First-principles data

LaIn3Se6 (P21/m, no. 11) | r²SCAN+rVV10 | average QTAIM charge of La: 1.82 e | average QTAIM charge of In: 1.24 e | average QTAIM charge of Se: -0.92 e
La8FePd2 (C2/m) | r²SCAN | cell volume per atom: 33 Å³ per atom